r²SCAN predicts that tetragonal ZnCdF4 in I4_1/a has an electron density of states mass of 0.43 m_e, an effective density of conduction states at 300 K of 7e+18 per cm³, a distance to the next conduction band of 4.61 eV, a hole mass of 8.0 m_e, a hole density of states mass of 16 m_e and an effective density of valence states at 300 K of 1.6e+21 per cm³.
r²SCAN+U gives Dy5V2O12 in P-1 an electron density of states mass of 25 m_e, an effective density of conduction states at 300 K of 3.1e+21 per cm³, a distance to the next conduction band of its spin of 0.31 eV, a hole mass of 9.2 m_e, a hole density of states mass of 11 m_e and an effective density of valence states at 300 K of 9.7e+20 per cm³.
r²SCAN gives orthorhombic EuLiO2 in Pnma an electron density of states mass of 5.3 m_e, an effective density of conduction states at 300 K of 3.1e+20 per cm³, a distance to the next conduction band of its spin of 0.00 eV, a distance to the conduction bottom of the other spin of 3.81 eV, a hole mass of 2.1 m_e and a hole density of states mass of 1.5 m_e.
r²SCAN gives orthorhombic Sc2BeCeN4 in Cmcm an electron density of states mass of 2.6 m_e, an effective density of conduction states at 300 K of 1e+20 per cm³, a distance to the next conduction band of 0.00 eV, a hole mass of 0.48 m_e, a hole density of states mass of 0.54 m_e and an effective density of valence states at 300 K of 1e+19 per cm³.
r²SCAN+rVV10 predicts that triclinic C13H18BrNO2 in P-1 has an electron density of states mass of 5.5 m_e, an effective density of conduction states at 300 K of 3.3e+20 per cm³, a distance to the next conduction band of 0.06 eV, a hole mass of 14 m_e, a hole density of states mass of 9.6 m_e and an effective density of valence states at 300 K of 7.5e+20 per cm³.
r²SCAN predicts that monoclinic Li2NaSb3S6 in C2/m has an electron density of states mass of 0.47 m_e, an effective density of conduction states at 300 K of 8.1e+18 per cm³, a distance to the next conduction band of 0.57 eV, a hole mass of 1.6 m_e, a hole density of states mass of 5.1 m_e and an effective density of valence states at 300 K of 2.9e+20 per cm³.
r²SCAN predicts that monoclinic RbSbC2O6 in C2/c has an electron density of states mass of 8.5 m_e, an effective density of conduction states at 300 K of 6.3e+20 per cm³, a distance to the next conduction band of 0.23 eV, a hole mass of 3.9 m_e, a hole density of states mass of 6.4 m_e and an effective density of valence states at 300 K of 4e+20 per cm³.
r²SCAN+U predicts that pyrophanite (MnTiO3) in R-3 has an electron density of states mass of 14 m_e, an effective density of conduction states at 300 K of 1.4e+21 per cm³, a distance to the next conduction band of its spin of 0.03 eV, a hole mass of 6.3 m_e, a hole density of states mass of 16 m_e and an effective density of valence states at 300 K of 1.6e+21 per cm³.
r²SCAN gives Ba2CuTeO6 in C2/m an electron density of states mass of 9.1 m_e, an effective density of conduction states at 300 K of 6.8e+20 per cm³, a distance to the next conduction band of its spin of 0.00 eV, a hole mass of 4.2 m_e, a hole density of states mass of 4.1 m_e and an effective density of valence states at 300 K of 2.1e+20 per cm³.
r²SCAN predicts that Ce3As2N2 in C2/m has an electron density of states mass of 10 m_e, an effective density of conduction states at 300 K of 8.3e+20 per cm³, a distance to the next conduction band of 0.00 eV, a hole mass of 1.2 m_e, a hole density of states mass of 2.3 m_e and an effective density of valence states at 300 K of 8.7e+19 per cm³.
r²SCAN+rVV10 gives orthorhombic germanium disulphide in Fdd2 an electron density of states mass of 3.7 m_e, an effective density of conduction states at 300 K of 1.8e+20 per cm³, a distance to the next conduction band of 0.05 eV, a hole mass of 7.9 m_e, a hole density of states mass of 9.3 m_e and an effective density of valence states at 300 K of 7.1e+20 per cm³.
r²SCAN gives monoclinic Pu2YNa3S6 in C2/m an electron density of states mass of 9.9 m_e, an effective density of conduction states at 300 K of 7.8e+20 per cm³, a distance to the next conduction band of its spin of 0.01 eV, a distance to the conduction bottom of the other spin of 0.89 eV, a hole mass of 2.4 m_e and a hole density of states mass of 1.5 m_e.